Formula	Space group	Functional	Remark	Result
marcasite-type FeSe2	Pnnm	DFT-LDA	-	conventional cell volume 93.08 Å³; number of atoms in the cell 6
GdAl23GeSi5O48	P1	r²SCAN	-	unit cell volume 754.3 Å³; number of atoms in the cell 78
SrMgH4	P4/mmm	MACE-MPA-0 (machine-learned potential)	-	unit cell volume (6 atoms) 75.33 Å³
Rh2Si	Fm-3m	r²SCAN	-	unit cell volume 173.0 Å³; number of formula units Z 4; volume per atom 14.42 Å³
ZnIn4SnN6	Cm	GGA-PBE	-	unit-cell volume 369.0 Å³; number of atoms in the cell 24; volume per atom 15.37 Å³
Li2NbBiO6	R3	MACE-MPA-0 (machine-learned potential)	-	unit cell volume (hexagonal axes, Z = 3) 373.3 Å³; volume per atom 12.44 Å³
BaSrZr2O6	Amm2	rigid-ion Morse (force field)	doubtful	cell volume (20 atoms) 291.5 Å³
hexagonal ZnTe	P63mc	PBE+D3(BJ)	-	unit cell volume 113.0 Å³; number of formula units Z 2
CaLa2Ag6	P6/mmm	r²SCAN	-	cell volume V 218.9 Å³; number of atoms in the cell 9; volume per atom 24.32 Å³
YPdAu4	F-43m	HSE	-	unit cell volume (24 atoms) 459.5 Å³
Ni2GeSi	P4/nmm	mBEEF	-	unit cell volume 95.80 Å³; number of atoms in the cell 8
LiNbO3-type PbNiO3	-	HSE	-	unit cell volume (hexagonal axes) 351.9 Å³; number of atoms in the cell 30